Simulation summary

Calculations on Y2In3SnTe6 (space group C2/m) with r2SCAN+rVV10 yield an Y–Te nearest-neighbor distance of 3.07 Å, a Sn–Te nearest-neighbor distance of 3.17 Å and an In–Te nearest-neighbor distance of 3.19 Å.

Calculations on YTaAl (space group P4/nmm) with GGA-PBEsol yield a lowest optical-branch frequency at the BZ center (negative for an imaginary mode) of 105.8 1/cm.

With r²SCAN, we obtain for Ti2GaB2 (space group P-6m2) a mass density of 5.25 g/cc, an energy relative to the most stable decomposition products of 17 meV per atom, a cohesive energy of 5.78 eV atom⁻¹ and a N(E_F) of 0.30 per eV per atom.

With PBE0, we obtain for Zn3Al3Si2TaO14 (space group P321) a theoretical E_g of 5.82 eV.

Calculations on the V_{Si}^0 defect in B20 cobalt monosilicide (Si-rich) with r²SCAN yield a formation energy of 2.31 eV.

With r2SCAN+rVV10, we obtain for hexagonal CdSe(10-10) grown on tetragonal AgYTe2(101) an ideal work of separation of 0.76 J/m2, a shortest nearest-neighbor distance across the interface of 2.79 Å and an interface dipole of -0.17 eV.

With r²SCAN, we obtain for the AgSbAsO6(11-2) surface (space group C2/c) (terminated by O over O and O) a surface energy per unit area of 0.82 J/m2.

Calculations on Pd3P2Se6S2 (space group P-3m1) with r2SCAN+rVV10 yield an E above hull of 13 meV per atom, a cohesive energy of 3.59 eV atom⁻¹ and a mass density of 4.69 g/cc.